We ran DFT-HSE06 on PtAg5 [Cmmm] and found that its volume of the conventional unit cell is 205.6 Å³ and its number of atoms in the cell is 12.
We ran DFT-PBE on hcp La [P63/mmc] and found that its volume of the conventional unit cell is 78.92 Å³, its number of atoms in the cell is 2 and its volume per atom is 39.46 Å³.
When LiLuRh [Pnma] is calculated with DFT-PBE, the volume of the conventional unit cell (Z = 4) is 219.2 Å³.
We ran MEAM (force field) on fcc Pb and found that its volume of the conventional unit cell is 121.3 Å³ and its number of atoms in the cell is 4.
We ran DFT-r2SCAN on LiRhO2 [I4_1/amd] and found that its volume of the conventional unit cell is 152.3 Å³, its number of formula units Z is 4 and its volume per atom is 9.520 Å³.
When ScNbO4 [P-4m2] is calculated with SevenNet-l3i5 (machine-learned potential), the volume of the conventional unit cell is 65.65 Å³, the number of formula units Z is 1 and the volume per atom is 10.94 Å³.
When V4Nb5 [I4/mmm] is calculated with PET-OMat-S (machine-learned potential), the volume of the conventional unit cell (18 atoms) is 292.4 Å³ and the volume per atom is 16.24 Å³.
When Sn2GeO6 [P4_2/mnm] is calculated with DFT-PBE, the volume of the conventional unit cell is 208.6 Å³ and the number of formula units Z is 2.